When LaV₃O₆ (C2/m) is calculated with r2SCAN+U, the total spin moment is 0.00 μB per formula unit. We ran r2SCAN+U+rVV10 on Na2LiVBr6 (R3) and found that its total spin moment is 2.0 μB per formula unit.